Computed values

compound, space group, case, method, remark, result
CaFeTi(PO4)3, R3c, at 300 K, r2SCAN+U, -, median heat-carrier speed 3.1 km s⁻¹
Nb₂IrPd, P4/mmm, -, r²SCAN, -, color coordinate L* 82; CIELAB a* 1; b* (CIELAB color) 3; CIELAB chroma C* 3
MgNb, P-1, -, r²SCAN, -, ΔEf 0.0 eV/atom
YPt₂Al₂, P4/nmm, -, r²SCAN, -, computed bandgap 0.0 eV
BaNi2Sn2, C2/m, -, r²SCAN, -, color coordinate L* 74; CIELAB a* 0.00; b* (CIELAB color) 13; CIELAB chroma C* 13
Cu(111)/MoSi-ended Mo₃Si(001) (A15 structure) interface, -, -, r2SCAN+rVV10, -, work of separation (WoS) 3.55 J/m^2; adhesion energy Wad (capped at twice the metal's surface energy) 3.55 J/m^2; wetting angle 24 degrees; interface spacing 2.10 angstrom
rock-salt ScS, Fm-3m, -, r²SCAN, -, "ρ(300 K) for 8 nm × 8 nm wire (r2SCAN, SOC-corrected where applicable) 38.2 uOhm cm; Drude relaxation time at 300 K (r2SCAN, with any spin-orbit correction) 3.4 fs; phonon-limited resistivity at 77 K from the Ziman formula (r2SCAN, including any spin-orbit correction) 5.37 uOhm cm; plasma frequency (r2SCAN, with any SOC correction) 6.70 eV; r2SCAN phonon-limited temperature coefficient of resistivity α at 300 K with any correction for spin-orbit coupling 0.358 % per K; ρ_max/ρ_min over crystal directions 1.00"
Ba₂LaAg₂TaO₈, P4/mmm, -, r²SCAN, -, "unscreened free-electron (Drude) plasma energy 3.20 eV; minimum principal-axis bare plasma energy ħω_p,min 0.47 eV; energy of the lowest-lying plasmon 1.85 eV; interband threshold energy Eib 1.41 eV; above-plasmon transparency window width 0.00 eV; solar absorptance of an opaque sample 70 %"
ZrIr₂Zn, P4/mmm, -, r²SCAN, -, "unscreened free-electron (Drude) plasma energy 4.03 eV; minimum principal-axis bare plasma energy ħω_p,min 3.79 eV; energy of the lowest-lying plasmon 14.34 eV; solar absorptance of an opaque sample 45 %; visible transmittance T_vis at a film thickness of 10 nm 16 %; bandwidth of hyperbolic dispersion 0.00 eV"
Ba4FePu3O12, P-1, -, r2SCAN+U, -, CBM effective mass 23.00 m0
Sc3FeAl3Ge2, P-62m, -, r²SCAN, -, volume per atom 17 A^3/atom
C₁₄H₁₄O₂, P-1, -, r2SCAN+rVV10, -, hole effective mass mh* at 8° from [100] 2.5 m0; mh* at 20° from [110] 11 m0; hole effective mass at 17° from the normal to the ab plane 24 m0
La₃PdN, Pnma, -, r²SCAN, -, volume per atom 25 A^3/atom
VWFe₂Co₈, P-4m2, -, MACE-MPA-0 (machine-learned potential), -, modulus of rigidity (Hill average) 104.5 GPa; polycrystalline Young's modulus (Hill) 272.8 GPa; elastic tensor component C11 381.2 GPa; elastic tensor component C12 147.1 GPa; elastic tensor component C13 174.3 GPa; elastic tensor component C33 352.5 GPa
Cs₃SrCd₂Br₉, P-3m1, -, HSE06, -, computed bandgap 3.4 eV
Ag₂NiMn₂S₆, C2/m, -, r²SCAN, -, CBM effective mass 1.50 m0
zircon-type ScPO4, I41/amd, -, r²SCAN, -, CBM effective mass 4.30 m0
K₃MoO(SH)S₃, Pmn2₁, -, r2SCAN+rVV10, -, elastic constant C11 39.5 GPa; elastic constant C12 12.6 GPa; elastic constant C13 13.5 GPa; elastic constant C22 40.2 GPa; elastic constant C23 12.5 GPa; elastic constant C33 37.0 GPa
Mn₂Pt₃Au₃, Pmmm, -, HSE06, -, net spin moment 1.2 μB/atom
Pb₂HgCrO₆, P-1, -, r2SCAN+rVV10, -, elastic constant C11 113 GPa; elastic constant C12 22.5 GPa; elastic constant C13 35.0 GPa; elastic constant C22 90.8 GPa; elastic constant C23 9.7 GPa; elastic constant C33 55.9 GPa
CaY₂Te₄, P2/m, conduction electrons, r2SCAN + spin-orbit coupling, "The undoped crystal's own electrons and holes change the coefficient by 10 μV/K or more up to 10¹⁹ per cm³ at 900 K, and the second set's often at heavier doping and lower temperature too. Those values hang on the gap, and on giving electrons and holes the same relaxation time. r2SCAN usually makes a gap too narrow. HSE06 gives these bands a gap of 0.90 eV", "Seebeck coefficient (1e+18 cm⁻³ doping, 300 K) -428 μV/K; Seebeck coefficient (1e+19 cm⁻³ doping, 300 K) -237 μV/K; Seebeck coefficient (1e+20 cm⁻³ doping, 300 K) -98 μV/K; Seebeck coefficient (1e+21 cm⁻³ doping, 300 K) -34 μV/K"
HfPt₂Zn, Pmmn, -, r²SCAN, -, shear elastic modulus 63.6 GPa; modulus of elasticity 172 GPa; Poisson coefficient 0.36; density 16.5 g cm⁻³; bulk modulus 199 GPa; universal elastic anisotropy index 0.87
Nd₄Ni₇In₈, Cmmm, -, r²SCAN, 4f levels left out, computed bandgap 0.0 eV
HfCo₃B₂(10-11) surface, P6/mmm, a half layer of Co termination above B, r²SCAN, -, surface formation energy 3.1 J/m^2
Sr₂PbNiO₅, Cmc2₁, -, r2SCAN+U, -, "hole effective mass along [001] 1.8 m0; a-axis hole mass mh,a 4.3 m0; b-axis hole effective mass 31 m0"
Ta₂Rh₅Ge, Pbam, -, r²SCAN, -, N(EF) with SOC 0.65 per eV per atom
YCo2Si2, I4/mmm, on the lattice of YAu2Si2, HSE06, -, net spin moment 0.6 μB/atom
MgCdS₂, P-4m2, conduction electrons, r2SCAN + spin-orbit coupling, -, "Seebeck coefficient (1e+18 cm⁻³ doping, 900 K) -453 μV/K; Seebeck coefficient (1e+19 cm⁻³ doping, 900 K) -260 μV/K; Seebeck coefficient (1e+20 cm⁻³ doping, 900 K) -100 μV/K"
SrAu₃Al₃, P2₁/m, -, r²SCAN, -, color coordinate L* 81; CIELAB a* 6; b* (CIELAB color) 6; CIELAB chroma C* 8
W₆PCl₁₇, C2, at 300 K, r2SCAN+U+rVV10, -, phonon thermal conductivity (κph) 0.75 W/(m·K); isotopically pure lattice thermal conductivity 0.76 W/(m·K); polycrystalline lattice thermal conductivity (100 nm grain size) 0.58 W/(m·K); phonon thermal diffusivity 0.47 mm²/s; volumetric heat capacity at constant volume 1.61 MJ/(m³ K); heat-capacity-weighted anharmonic phonon linewidth as a percentage of frequency 2.0
Ag₃VTe₄, P-43m, -, r²SCAN, -, index of refraction 2.868; Miller's ratio 0.003 pm/V
LaSnF₇, P2₁/c, -, r²SCAN, -, energy above the hull (EAH) 0.0 meV atom⁻¹; cohesion energy 5.00 eV/atom; density 4.39 g cm⁻³; spin-orbit-corrected formation energy per atom -3.515 eV/atom